First-principles data

When HfWC [P3m1, No. 156] is calculated with DFT (r2SCAN) (remark: without LO-TO splitting), the highest phonon wavenumber at q = 0 (without LO–TO splitting) is 645 cm⁻¹. We ran DFT-PBEsol on A15 Nb3Ir (remark: without LO-TO splitting) and found that its highest phonon wavenumber at q = 0 (without LO–TO splitting) is 295 cm⁻¹. When ordered Sc0.25Al0.75N [P-43m, No. 215] is calculated with DFT-PBE (remark: without LO-TO splitting), the highest phonon wavenumber at q = 0 (without LO–TO splitting) is 698 cm⁻¹. We ran r2SCAN+rVV10 on NbS2Cl2 [C2/m, No. 12] (remark: without LO-TO splitting) and found that its highest phonon wavenumber at q = 0 (without LO–TO splitting) is 599 cm⁻¹.